| Crystal | Space group | System | Functional | Result |
|---|---|---|---|---|
| VCo<sub>2</sub>Zn | Fm-3m | - | DFT-r2SCAN | formation energy from the elements -0.15 eV atom⁻¹ |
| Na<sub>3</sub>SbO<sub>3</sub> | I-43m | carbon-for-oxygen substitution | r²SCAN with HSE06 band edges | emission FWHM at 300 K for hole capture in charge state 0 0.44 eV |